DFT results

Q: What does r²SCAN give for Zn-doped GaN (10^17 cm⁻³) grown at 1150 °C with an anion share of 1?
A: The E_F (T = 300 K) is 0.225 eV.

Q: What does r²SCAN give for c-GaN with 10^15.2 cm⁻³ of Mg incorporated during growth (1180 °C, anion share 1, 10^0 bar hydrogen) and a subsequent anneal at 900 °C (remark: hydrogen from H2 or its compound with the anion, whichever gives it the lower chemical potential)?
A: The E_F (T = 300 K) is 0.285 eV.